Q: What does r2SCAN+rVV10 give for As8Pd3Pt [#4]?
A: The magnetic moment per formula unit is 0.00 μB.

Q: What does r2SCAN give for B20 manganese silicide (remark: doubtful: the run may have ended in a false, metastable or unconverged electronic or spin state)?
A: The magnetic moment is 1.88 μB/formula unit.

Q: What does BLYP give for gadolinium copper oxide [#139] (remark: in its own antiferromagnetic order)?
A: The net moment is 0.00 μB per formula unit.

Q: What does r2SCAN give for La4Pb2C [I4/mmm]?
A: The magnetic moment per formula unit is 0.00 μB.

Task: estimate the r2SCAN result for Li3Cu3V2O8 [P1].
Answer: total magnetic moment per formula unit 0.00 μB

Q: What does rev-vdW-DF2 give for F24Ge2Sn4Ti3 [#5]?
A: The magnetic moment per formula unit is 0.00 μB.

Q: What does r2SCAN+U give for AsCr2LiO6 [#146]?
A: The magnetic moment is 0.00 μB/formula unit.

Q: What does PBEsol give for CsCl-type CoFe?
A: The net magnetic moment is 4.45 μB/formula unit.

Task: estimate the r2SCAN result for PrIr2Si2 [Pnma] (remark: 4f moments left out).
Answer: magnetic moment 0.00 μB/formula unit

Task: estimate the r2SCAN+U result for Br6CdRbU [#163].
Answer: total spin moment 3.00 μB/formula unit

Q: What does r2SCAN give for β-GaS [P63/mmc]?
A: The net moment is 0.00 μB/formula unit.

Q: What does r2SCAN give for BaCu3TeS2 [Ama2]?
A: The total magnetic moment per formula unit is 0.00 μB.